Computed values

At the r2SCAN level, Sc2Au2Zn3 (C2/m) shows a shortest nearest-neighbor distance of 2.451 angstrom. At the HSE06 level, AgCdGaTe3 (Cm) shows a shortest nearest-neighbor distance of 2.584 angstrom.